{"compound": "P-3m1 Sc2C(10-10) on P63/mmc Ru(10-11), fit 3", "method": "r2SCAN+rVV10", "ideal work of separation [J/m2]": 3.18, "minimum interfacial distance [Å]": 2.08, "work function of the film minus that of the substrate [eV]": -2.11}